DFT results

At the DFT (r2SCAN) level, Na2O4W [Fd-3m] shows a unit cell volume of 747.0 Å³, a number of atoms in the cell of 56 and a volume per atom of 13.34 Å³.
At the MACE-MPA-0 (machine-learned potential) level, CrFe2Ru [I4/mmm] shows a unit cell volume (Z = 2) of 95.13 Å³.
According to AM05, CaCu5-type SrCu5 [P6/mmm] has a unit cell volume of 92.08 Å³ and a number of atoms in the cell of 6.
According to r²SCAN+rVV10, PS4SrTl [Pnma] has a unit cell volume (28 atoms) of 710.4 Å³.
According to DFT (r2SCAN), SeSr2Te [P4/mmm] has a unit cell volume of 138.0 Å³ and a number of formula units Z of 1.
According to DFT (LDA), zinc-blende CdSe has a unit cell volume (8 atoms) of 218.7 Å³.
At the rigid-ion Morse (force field) level, spinel Mg2O4Si shows a unit cell volume of 542.0 Å³ and a number of atoms in the cell of 56.
According to SevenNet-l3i5 (machine-learned potential), GeMgO6Te [P312] has a unit cell volume of 101.9 Å³ and a number of atoms in the cell of 9.